Calculated properties

* magnesium antimonide [#122], temperature: 300: Boltzmann equation in r2SCAN average lattice thermal conductivity at room temperature from the Boltzmann transport equation with r2SCAN 4.20 W/(m K), r2SCAN BTE phonon thermal conductivity κ_ph in the direction of poorest heat conduction at room temperature 3.80 W/(m K), κ_ph anisotropy ratio (max/min, 300 K, r2SCAN-BTE) 1.16, mean ratio of phonon line width to phonon frequency at room temperature (DFT-BTE, r2SCAN) 1.39 %, r2SCAN BTE coherent share of κ_lat at room temperature 3.34 %; vs measured: Mg3Sb2 (P-3m1): thermal conductivity = 1.4 W/(m K) (300 K)
* film of InGaZnO4(11-20) on LaAsTe(001): r2SCAN+rVV10 work per unit area to separate the interface into two free surfaces 1.40 J/m², minimum atom–atom distance between film and substrate 2.30 angstrom, dipole-induced potential shift at the interface -0.0144 eV
* yttrium pyrogermanate [#96]: r2SCAN average linear coefficient of thermal expansion (CTE) at 100 K 1.2 ×10⁻⁶ K⁻¹, average linear coefficient of thermal expansion (CTE) at 200 K 3.0 ×10⁻⁶ K⁻¹, average linear coefficient of thermal expansion (CTE) at room temperature 4.1 ×10⁻⁶ K⁻¹, average linear coefficient of thermal expansion (CTE) at 400 K 4.7 ×10⁻⁶ K⁻¹, average linear coefficient of thermal expansion (CTE) at 500 K 5.1 ×10⁻⁶ K⁻¹, average linear coefficient of thermal expansion (CTE) at 700 K 5.5 ×10⁻⁶ K⁻¹
* tetrafluorobenzene [#15]: r2SCAN+rVV10 shifted to the HSE06 gap RI (long-wavelength limit) 1.68, electronic dielectric constant 2.83, real part of the complex refractive index at 589 nm 1.72, optical birefringence (λ → ∞) 0.388, birefringence at 589 nm 0.428, Abbe number 26
* amorphous SiTe2Se: r2SCAN+rVV10 (remark: a learned potential made the glass; this method failed its lab check; its conductivities tend to be low) κ_AF at 600 K 0.120 W/(m K)
* zirconium dodecaboride [#225], (311)-oriented surface: r2SCAN surface energy σ 2.9 J/m²
* Co2BiNaF8 [#65]: r2SCAN+U shifted to the HSE06 gap RI (long-wavelength limit) 1.59, electronic dielectric constant 2.52, real part of the complex refractive index at 589 nm 1.61, optical birefringence (λ → ∞) 0.029, birefringence at 589 nm 0.030, Abbe number 43
* Sc3K6Sb7Se18 [#162], NSP calculation: r2SCAN+rVV10 calculated density 4.68 g/cm³, crystal binding energy relative to isolated atoms 3.54 eV per atom